Computed values

ThPaNi2As2 in P-3m1 by DFT (r2SCAN) → volume-normalised absorption cross-section of a small spherical particle in water over 400–700 nm 13 μm²/μm³, volume-normalised absorption cross-section of a small spherical particle in water over 700–1350 nm 4.8 μm²/μm³
non-crystalline Ti0.64Ta0.31Ge0.05O2.155 by r2SCAN with HSE06's shift (remark: a learned potential made the glass) → computed optical band gap (Tauc) 4.13 eV, refractive index at 633 nm 2.287